PBEsol+DMFT gives a neutral Hf-on-V antisite in Hf5VC2N4 (P3m1) (48-atom cell) a largest long-lived d-shell local moment in the paramagnetic state of 0.355 μ_B and a highest instantaneous on-site magnetic moment of the d electrons of 1.810 μ_B.
r2SCAN with HSE06 band edges gives antisite Ga on the Ca sublattice (Ga$_\text{Ca}$) in ordered Ba$_{0.5}$Ca$_{0.5}$Ga$_{2}$O$_{4}$ (No. 44) a luminescence band width at 300 K for capture of a hole by the defect with charge -1 of 0.63 eV.
GGA-PBEsol predicts that Co$_{4}$GeMo$_{2}$PtSi$_{4}$ (No. 107) has a net magnetization of 0.11 μB/atom.
r2SCAN+rVV10 gives Rb$_{3}$Tl$_{2}$Br$_{9}$ (rubidium thallium bromide) (No. 164) a barycentre of the filled part of the Br 4p band referenced to the valence band edge E$_{v}$ of -1.17 eV.
r2SCAN+rVV10 gives CsYbSe$_{2}$ (cesium ytterbium selenide) (No. 194) a density of states at the Fermi level with spin-orbit coupling of 0.82 per eV per atom.
r2SCAN+rVV10 with HSE06 band edges gives AlInAs$_{2}$(100) [zincblende (110)] on Na$_{3}$AgO$_{2}$(110) a ΔE$_{v}$ (AlInAs$_{2}$ relative to Na$_{3}$AgO$_{2}$) of 0.382 eV and a ΔE$_{c}$ (AlInAs$_{2}$ relative to Na$_{3}$AgO$_{2}$) of -0.514 eV.
r²SCAN predicts that intermetallic BaAgAl$_{6}$ (No. 123) has a bulk modulus B$_{0}$ of 64 GPa.
r²SCAN predicts that Y$_{4}$InSe$_{3}$ (yttrium indium selenide) (No. 166) (spin-orbit: if heavy) has a 300 K resistivity of 8-nm-wide square nanowires from r2SCAN, corrected for spin-orbit interaction where applicable of 86.1 μΩ cm.